Calculated properties

Formula	Symmetry	Theory	Result
Sr3TiIrO7	I4mm	DFT-r2SCAN	mean field temperature 442 K; Curie Weiss temperature 442 K; magnon bandwidth 792 meV
TlFePaO$_{5}$	P-1	r²SCAN+U	mean field temperature 372 K; Curie Weiss temperature 155 K; magnon bandwidth 84 meV; fastest magnon speed 20 km/s; slowest magnon speed 1.2 km/s